Computed values

Mn₂InGe (space group P4/mmm) was studied in PBEsol, where its calculated band gap equals 0.00 eV.

iridium dioxide (space group P4₂/mnm) was studied in PBEsol, where its lowest optical phonon at the zone centre (negative if imaginary) equals 177.2 cm⁻¹.

Within HSE06, substitutional Gd on the Hf site (GdHf) in m-hafnium dioxide (remark: 4f levels left out) is found to have a transition level above valence band (+1/-1) of 0.75 eV and a transition level below conduction band (+1/-1) of 4.97 eV.

Within HSE06 with spin–orbit coupling, titanium diphosphide (space group Pnma) is found to have a undoped carriers of each sign (300 K) of 7.9e+20 per cm³, a undoped carriers of each sign (600 K) of 8.8e+20 per cm³ and a undoped carriers of each sign (900 K) of 1e+21 per cm³.

Within r2SCAN, SrLa₃Ru (space group Cmmm) is found to have a width of hyperbolic range of 0.00 eV and a mean interband ε2 from 800 to 2500 nm of 32.

Within r2SCAN+rVV10 with HSE06 band edges, Fm-3m KI(100) on I-42d SiO2(001) is found to have a valence offset (film less substrate) of 3.07 eV and a conduction offset (film less substrate) of -0.0492 eV.

ordered Mg₀.₅Cd₀.₅S (space group Cm) was studied in r2SCAN, where its energy above hull equals 17 meV/atom, its cohesive energy equals 3.40 eV/atom and its density equals 3.48 g/cm³.

Within r2SCAN+rVV10, C₈H₄CuN₄NiS₄ (space group P4₂/mmc) (T/K = 300) is found to have an isochoric heat capacity of 1.23 MJ/(m³ K).

amorphous Ga56In34Sn10 oxide was studied in r2SCAN+rVV10 (remark: a learned potential made the glass), where its density equals 6.066 g/cm³, its Young's modulus equals 117.251 GPa, its mean coordination of the cations equals 5.147, its mean bond length equals 2.016 Å and its formation energy equals -1.904 eV/atom.

Within PBEsol, L10 AgPd (space group P4/mmm) (1/1 SL) is found to have a resistivity from phonons at 300 K (in the basal plane) of 2.167 μΩ cm, a resistivity from phonons at 300 K (along c) of 2.204 μΩ cm, an electron-phonon coupling constant λ of 0.109 and an electrons' mean free path at 300 K of 47.57 nm.

Within r2SCAN+rVV10, Sc2Mg3 (space group I4/mmm) is found to have a formation energy of -0.03 eV per atom.

Within r2SCAN, CaPtSi₃ (space group I4mm) is found to have a resistivity from phonons at 300 K (in the basal plane) of 21.88 μΩ cm, a resistivity from phonons at 300 K (along c) of 28.56 μΩ cm, an electron-phonon coupling constant λ of 0.517 and an electrons' mean free path at 300 K of 7.756 nm.

Within r2SCAN, YSc₂GaC (space group P4/mmm) (remark: metallic, and in good metals electrons carry most of the heat) is found to have a bulk over shear modulus of 1.18, a longitudinal sound speed of 6.86 km/s, a transverse sound speed of 4.33 km/s, a mean sound speed of 4.76 km/s, a Debye temperature of 527 K and a minimum lattice thermal conductivity of 1.2 W/(m K).

Within LDA, substitutional In on the B site (InB) in wurtzite boron nitride (1 of 36 replaced) (remark: doubtful: it includes the strain energy of another functional's geometry) is found to have a substitution energy of 9.84 eV.

Ba₂LaTaO₆ (space group R-3) was studied in r2SCAN, where its lowest optical phonon at the zone centre (negative if imaginary) equals 31.26 cm⁻¹.

Within r2SCAN, tellurium(IV) oxide (space group C2) (remark: doubtful: two programs disagree under PBEsol) is found to have a lattice constant a of 7.679 Å and a shortest distance from Te to its first shell of neighbours of 1.851 Å.